Calculated properties

Cd₂SnS₄ (#82)
functional: r2SCAN+rVV10
valence-band separation Ev1 − Ev2: 0.00 eV

KCdZn₂(BO₃)₂F (#163)
functional: DFT (r2SCAN)
valence-band separation Ev1 − Ev2: 0.00 eV

AgInHfS₃ (#63)
functional: DFT (r2SCAN)
valence-band separation Ev1 − Ev2: 0.69 eV

C16H14CdN4O2Se2 (P21/c)
functional: r2SCAN+rVV10
valence-band separation Ev1 − Ev2: 0.00 eV